DFT results

[r²SCAN+rVV10 shifted to the HSE06 gap] Cs2MgCdBr6 (R-3m): refractive index at long wavelengths = 1.83, electronic permittivity = 3.36, refractive index at 589 nm = 1.87, birefringence at long wavelengths = 0.005, birefringence at 589 nm = 0.005, Abbe number = 29
[r²SCAN+rVV10 shifted to the HSE06 gap] Cs2ZrBr4Cl2 (C2/m): refractive index at long wavelengths = 1.89, electronic permittivity = 3.55, refractive index at 589 nm = 1.94, birefringence at long wavelengths = 0.053, birefringence at 589 nm = 0.068, Abbe number = 20
[r²SCAN shifted to the HSE06 gap] KGeH3 (Pnma): refractive index at long wavelengths = 1.91, electronic permittivity = 3.64, refractive index at 589 nm = 2.00, birefringence at long wavelengths = 0.026, birefringence at 589 nm = 0.036, Abbe number = 13
[r²SCAN+rVV10 shifted to the HSE06 gap] Rb3SbTe6Tm2 (C2/m): refractive index at long wavelengths = 2.75, electronic permittivity = 7.58, refractive index at 589 nm = 3.24, birefringence at long wavelengths = 0.262, birefringence at 589 nm = 0.534, onset of direct absorption at 1 per μm = 2.62 eV
[r²SCAN+rVV10 shifted to the HSE06 gap] As2BaNa3PSr2 (Amm2): refractive index at long wavelengths = 2.73, electronic permittivity = 7.44, refractive index at 589 nm = 3.37, birefringence at long wavelengths = 0.009, birefringence at 589 nm = 0.134, onset of direct absorption at 1 per μm = 1.80 eV
[r²SCAN+rVV10 shifted to the HSE06 gap] CeRbS4Si (P21): refractive index at long wavelengths = 1.98, electronic permittivity = 3.92, refractive index at 589 nm = 2.02, birefringence at long wavelengths = 0.066, birefringence at 589 nm = 0.075, Abbe number = 34
[r²SCAN+U shifted to the HSE06 gap] Fe5O15Sr6 (P1): refractive index at long wavelengths = 2.20, electronic permittivity = 4.86, refractive index at 589 nm = 2.33, birefringence at long wavelengths = 0.249, birefringence at 589 nm = 0.462, onset of direct absorption at 1 per μm = 1.93 eV
[r²SCAN shifted to the HSE06 gap] CuN7P4 (Pmn21): refractive index at long wavelengths = 2.01, electronic permittivity = 4.05, refractive index at 589 nm = 2.05, birefringence at long wavelengths = 0.110, birefringence at 589 nm = 0.125, Abbe number = 35
[r²SCAN shifted to the HSE06 gap] LiYOTe (P4/nmm): refractive index at long wavelengths = 2.42, electronic permittivity = 5.86, refractive index at 589 nm = 2.56, birefringence at long wavelengths = 0.090, birefringence at 589 nm = 0.118, onset of direct absorption at 1 per μm = 3.79 eV
[r²SCAN shifted to the HSE06 gap] BaMgMnS3 (Cmcm): refractive index at long wavelengths = 2.25, electronic permittivity = 5.07, refractive index at 589 nm = 2.35, birefringence at long wavelengths = 0.041, birefringence at 589 nm = 0.055, Abbe number = 16
[r²SCAN shifted to the HSE06 gap+SOC] laurionite-type lead iodide hydroxide: refractive index at long wavelengths = 2.37, electronic permittivity = 5.63, refractive index at 589 nm = 2.56, birefringence at long wavelengths = 0.125, birefringence at 589 nm = 0.175, Abbe number = 8.9
[r²SCAN+rVV10 shifted to the HSE06 gap] ZrHSeBr (R3m): refractive index at long wavelengths = 2.72, electronic permittivity = 7.40, refractive index at 589 nm = 2.99, birefringence at long wavelengths = 0.238, birefringence at 589 nm = 0.370, onset of direct absorption at 1 per μm = 2.72 eV
[r²SCAN+U shifted to the HSE06 gap] Li6O7V2 (P-1): refractive index at long wavelengths = 1.99, electronic permittivity = 3.95, refractive index at 589 nm = 2.06, birefringence at long wavelengths = 0.191, birefringence at 589 nm = 0.224, Abbe number = 17
[r²SCAN+rVV10 shifted to the HSE06 gap] C10H6N2S3 (P21): refractive index at long wavelengths = 2.06, electronic permittivity = 4.24, refractive index at 589 nm = 2.22, birefringence at long wavelengths = 0.646, birefringence at 589 nm = 0.851, Abbe number = 6.6
[r²SCAN+rVV10 shifted to the HSE06 gap] As4Li4Ra3 (Immm): refractive index at long wavelengths = 2.89, electronic permittivity = 8.33, refractive index at 589 nm = 3.26, birefringence at long wavelengths = 0.129, birefringence at 589 nm = 0.070, onset of direct absorption at 1 per μm = 1.60 eV
[r²SCAN shifted to the HSE06 gap] Li3In3RhO8 (R-3m): refractive index at long wavelengths = 2.11, electronic permittivity = 4.47, refractive index at 589 nm = 2.19, birefringence at long wavelengths = 0.153, birefringence at 589 nm = 0.187, onset of direct absorption at 1 per μm = 1.73 eV